Calculated properties

PBEsol run on HfAg2In (F-43m) finished: lowest optical phonon at the zone centre (negative if imaginary) = 99.89 cm⁻¹, electron-phonon coupling constant λ = 0.549, electrons' mean free path at 300 K = 4.317 nm
WC run on PbMnWO6 (P312) finished: net magnetic moment = 0.33 μB per atom
r²SCAN run on Sc4O3N (I4/mmm), nonmagnetic calculation finished: density = 4.52 g/cm³, states at Fermi level = 0.322 per eV per atom
PET-MAD-S 1.6 (machine-learned potential) run on LaAgF4 (P4/mmm) finished: bulk modulus = 72 GPa